First-principles data

According to DFT (PBEsol), the (11-20) surface of NiSn (P63/mmc) (13.7 Å film) has a density of electronic states g(E) within roughly 0.2 eV on either side of the Fermi level of 0.559 states/eV per atom.
According to DFT (PBEsol), LaCo<sub>2</sub>Ga<sub>2</sub> (P4/nmm) has a density of electronic states g(E) within roughly 0.2 eV on either side of the Fermi level of 0.652 states/eV per atom, an arithmetic mean of the Voigt and Reuss shear moduli of 36.65 GPa, an isotropic Young's modulus in the Voigt–Reuss–Hill (VRH) scheme of 99.62 GPa, an elastic stiffness coefficient c<sub>11</sub> of 175.8 GPa, an elastic stiffness coefficient c<sub>12</sub> of 76.20 GPa and an elastic stiffness coefficient c<sub>13</sub> of 98.38 GPa.
According to DFT (PBEsol), Heusler Co<sub>2</sub>MnGa (+1.5% uniaxial strain along [111]) has a density of electronic states g(E) within roughly 0.2 eV on either side of the Fermi level of 0.569 states/eV per atom, an average v<sub>F</sub> of 1.891 10⁵ m/s, a spin polarization P close to the Fermi level of 73.94 %, a largest single-site spin moment (m<sub>max</sub>) of 2.656 μ_B, an E(ε) − E(0) of 2.926 meV/atom and an applied uniaxial stress (σ > 0 for tension) of 5.432 GPa. Experimentally, unstrained Co2MnGa (L21, Fm-3m) has an ordered moment of 3 μB (for Mn).
According to r²SCAN+rVV10, Zr5Ta (P-62m) has a density of electronic states g(E) within roughly 0.2 eV on either side of the Fermi level of 1.223 states/eV per atom.
According to DFT (r2SCAN), Ti2TaNb3 (Cmmm) has a density of electronic states g(E) within roughly 0.2 eV on either side of the Fermi level of 1.636 states/eV per atom.
At the OFR2 level, Ca<sub>2</sub>PdRh (Fm-3m) shows a density of electronic states g(E) within roughly 0.2 eV on either side of the Fermi level of 0.367 states/eV per atom.
At the hybrid DFT (HSE06) level, MgTaZn (P4/nmm) shows a density of electronic states g(E) within roughly 0.2 eV on either side of the Fermi level of 0.389 states/eV per atom.
At the vdW-DF-cx level, Pd<sub>4</sub>Ag<sub>3</sub>Sn<sub>2</sub> (C2/m) (on the lattice of Pd4Cu3Sn2) (remark: doubtful) shows a density of electronic states g(E) within roughly 0.2 eV on either side of the Fermi level of 0.251 states/eV per atom.
According to WC, ordered PtSi<sub>0.75</sub>Ge<sub>0.25</sub> (Pm) has a density of electronic states g(E) within roughly 0.2 eV on either side of the Fermi level of 0.239 states/eV per atom.
According to revTPSS, Ta<sub>5</sub>Nb<sub>2</sub> (I4/mmm) has a density of electronic states g(E) within roughly 0.2 eV on either side of the Fermi level of 1.376 states/eV per atom.
According to DFT (r2SCAN), CrPt<sub>2</sub> (Immm) (remark: not the ground state; doubtful) has a density of electronic states g(E) within roughly 0.2 eV on either side of the Fermi level of 0.840 states/eV per atom and an average v<sub>F</sub> of 3.749 10⁵ m/s.
At the rVV10 level, ZrMoS<sub>4</sub> (Pm) shows a density of electronic states g(E) within roughly 0.2 eV on either side of the Fermi level of 0.664 states/eV per atom.
According to hybrid DFT (HSE06), Ni4Co2AuIn3 (Pm) (+1.5% biaxial strain in the (001) plane, other dimensions held) has a density of electronic states g(E) within roughly 0.2 eV on either side of the Fermi level of 0.354 states/eV per atom, a spin polarization P close to the Fermi level of -17.68 % and a largest single-site spin moment (m<sub>max</sub>) of 2.221 μ_B.
At the BEEF-vdW level, CoNi<sub>3</sub>Si<sub>4</sub> (R3) (+1% biaxial strain in the (11-20) plane) shows a density of electronic states g(E) within roughly 0.2 eV on either side of the Fermi level of 0.290 states/eV per atom.
According to vdW-DF-cx, Ag<sub>4</sub>Mg<sub>5</sub>In (P4/mmm) has a density of electronic states g(E) within roughly 0.2 eV on either side of the Fermi level of 0.281 states/eV per atom.
According to SCAN+rVV10, Mg<sub>2</sub>ZrRh<sub>4</sub>In (P4/mmm) (remark: doubtful: the average over energy may be far from the value at the Fermi level itself, and can even change the other way) has a density of electronic states g(E) within roughly 0.2 eV on either side of the Fermi level of 0.214 states/eV per atom.
At the DFT (PBEsol) level, Pb2VO4 (I4/mmm) shows a density of electronic states g(E) within roughly 0.2 eV on either side of the Fermi level of 0.311 states/eV per atom, a spin polarization P close to the Fermi level of 85.42 % and a largest single-site spin moment (m<sub>max</sub>) of 0.692 μ_B.
At the DFT (r2SCAN) level, UAsS (P4/nmm) shows a density of electronic states g(E) within roughly 0.2 eV on either side of the Fermi level of 0.615 states/eV per atom, a spin polarization P close to the Fermi level of 72.80 % and a largest single-site spin moment (m<sub>max</sub>) of 2.550 μ_B. Experimentally, it has an ordered moment of 1.14 μB (for U, neutron diffraction).
At the DFT (r2SCAN) level, InScBi (P4/nmm) shows a density of electronic states g(E) within roughly 0.2 eV on either side of the Fermi level of 0.813 states/eV per atom.
According to rev-vdW-DF2, MoReTe<sub>4</sub> (P-6m2) (at 4 GPa) has a density of electronic states g(E) within roughly 0.2 eV on either side of the Fermi level of 0.639 states/eV per atom.
According to BEEF-vdW, Fe<sub>4</sub>Pt<sub>3</sub>Pd<sub>2</sub> (C2/m) has a density of electronic states g(E) within roughly 0.2 eV on either side of the Fermi level of 0.752 states/eV per atom, a spin polarization P close to the Fermi level of -58.82 % and a largest single-site spin moment (m<sub>max</sub>) of 2.961 μ_B.
At the DFT (PBEsol) level, Nb<sub>2</sub>VMo (F-43m) shows a density of electronic states g(E) within roughly 0.2 eV on either side of the Fermi level of 1.163 states/eV per atom and an average v<sub>F</sub> of 5.030 10⁵ m/s.
According to DFT-LDA, Co<sub>2</sub>Fe<sub>7</sub> (P-31m) has a density of electronic states g(E) within roughly 0.2 eV on either side of the Fermi level of 1.607 states/eV per atom.
According to DFT-LDA, NiInSn (I4/mmm) (on the lattice of NiAuSn) has a density of electronic states g(E) within roughly 0.2 eV on either side of the Fermi level of 0.333 states/eV per atom.
According to hybrid DFT (HSE06), a (1 1 0)-oriented surface of NbW<sub>2</sub>Mo (Fm-3m) (9.0 Å film) (remark: doubtful) has a density of electronic states g(E) within roughly 0.2 eV on either side of the Fermi level of 0.548 states/eV per atom.
At the DFT (r2SCAN) level, IrSi (Pm-3m) (on the lattice of CoSi) shows a density of electronic states g(E) within roughly 0.2 eV on either side of the Fermi level of 0.880 states/eV per atom, an average v<sub>F</sub> of 4.167 10⁵ m/s, an elastic stiffness coefficient c<sub>12</sub> of 905.6 GPa and an elastic stiffness coefficient c<sub>44</sub> of 282.3 GPa.
According to DFT (PBEsol), Ca<sub>4</sub>Ni<sub>4</sub>Al (C2/m) (+1.5% biaxial strain in the (010) plane, other dimensions held) has a density of electronic states g(E) within roughly 0.2 eV on either side of the Fermi level of 0.534 states/eV per atom, an E(ε) − E(0) of 3.545 meV/atom and an avg. in-plane stress (+ = tension) of 1.819 GPa.
At the DFT (PBEsol) level, Ti2Ru (P4/mmm) shows a density of electronic states g(E) within roughly 0.2 eV on either side of the Fermi level of 0.902 states/eV per atom, an intraband plasma frequency ω<sub>p</sub> (isotropic average) of 4.237 eV, an intraband plasma energy for polarisation parallel to the basal plane of 4.612 eV, a bare c-axis plasma frequency ω<sub>p</sub>,c of 3.364 eV, an orientation-averaged ρλ product of 9.753 10⁻¹⁶ Ω m² and a bulk resistivity × MFP, basal plane of 8.492 10⁻¹⁶ Ω m².
According to r²SCAN-L, NbP (R3m) has a density of electronic states g(E) within roughly 0.2 eV on either side of the Fermi level of 0.735 states/eV per atom and an average v<sub>F</sub> of 3.463 10⁵ m/s.
At the DFT (r2SCAN) level, ZrCuSi<sub>2</sub> (P4/nmm) shows a density of electronic states g(E) within roughly 0.2 eV on either side of the Fermi level of 0.388 states/eV per atom.
At the vdW-DF-cx level, ZnSiS (P3m1) shows a density of electronic states g(E) within roughly 0.2 eV on either side of the Fermi level of 0.304 states/eV per atom and an average v<sub>F</sub> of 8.658 10⁵ m/s.
According to AM05, YGa (Cmcm) has a density of electronic states g(E) within roughly 0.2 eV on either side of the Fermi level of 0.882 states/eV per atom and an average v<sub>F</sub> of 2.938 10⁵ m/s.